First-principles data

At the PBEsol level, rutile-type silica (+2% uniaxial strain along [110]) shows an energy relative to the unstrained cell of 5.077 meV/atom and a uniaxial stress, positive in tension of 10.16 GPa.